Within PBEsol, FeGaO3 (P6_3/mmc) is found to have a volume of the unit cell of 104.6 Å³ and a number of formula units Z of 2.
AcPd (Fm-3m) was studied in PBE, where its volume of the conventional unit cell (Z = 4) equals 244.7 Å³.